First-principles data

chalcopyrite silver gallium ditelluride by DFT-LDA → cell volume (16 atoms) 461.3 Å³
CdLaGe in P63mc by PET-OMAD-S (machine-learned potential) → cell volume V 150.4 Å³, number of formula units Z 2
Ni3Pb2S2 in R-3m by DFT (PBE) → cell volume (hexagonal axes) 384.7 Å³, number of atoms in the cell 21, volume per atom 18.32 Å³
Ga4NP2As in I-42m by r2SCAN meta-GGA → unit cell volume (Z = 2) 289.8 Å³
HgGeSb2 in R-3m by DFT-LDA → conventional cell volume (hexagonal axes, 12 atoms) 290.4 Å³
Lu4SnGe3O14 in R-3m by DFT (PBEsol) → unit cell volume (hexagonal axes) 738.5 Å³, number of formula units Z 3
MoCu3S4 in P-43m by DFT (PBEsol) → unit cell volume 154.4 Å³, number of formula units Z 1
Hf2MnCaSe6 in C2/m by r²SCAN+rVV10 → unit cell volume (Z = 2) 514.4 Å³, volume per atom 25.72 Å³
In3Gd in Pm-3m by vdW-DF-cx → volume of the conventional unit cell 97.12 Å³, number of atoms in the cell 4
MgSrSe2 in R-3m by r²SCANh → cell volume V (hexagonal axes, Z = 3) 303.0 Å³
AlCoFe6 in P4/mmm by r2SCAN meta-GGA → unit cell volume 94.80 Å³, number of formula units Z 1
perovskite potassium trifluoromagnesate in Pm-3m by r2SCAN meta-GGA → unit cell volume (Z = 1) 62.60 Å³